First-principles data

- Pb2SnS2Se (P3m1): PBE unit cell volume 164.0 Å³, number of atoms in the cell 6, volume per atom 27.34 Å³
- ordered Sn0.125Ge0.25Si0.625 (I-42m, no. 121): optB88-vdW unit cell volume 368.7 Å³, number of atoms in the cell 16